When monoclinic Ag2CO3 is calculated with DFT (r2SCAN), the electron occupation of the 4d subshell per silver atom is 9.8, the centroid of the occupied Ag 4d PDOS (E_VBM = 0) is -2.96 eV, the electron occupation of the 2p subshell per carbon atom is 1.4, the centroid of the occupied C 2p PDOS (E_VBM = 0) is -7.55 eV, the electron occupation of the 2p subshell per oxygen atom is 4.8 and the centroid of the occupied O 2p PDOS (E_VBM = 0) is -4.88 eV.